Task: estimate the G₀W₀@r2SCAN result for Mo2 Ru1 Se4 in P1.
Answer: G0W0 onset of fast impact ionisation for electrons 3.03 eV, fast impact ionisation onset E_onset for holes (G₀W₀) 2.9 eV, G_0W_0 lifetime τ_e at E − E_CBM = 15 eV 0.55 fs and one-shot GW band gap adopted for the impact-ionization rate calculation 0.82 eV
When Mo2 Ru1 Se4 (Chevrel phase, R-3) is measured, the band gap is 1.3 eV.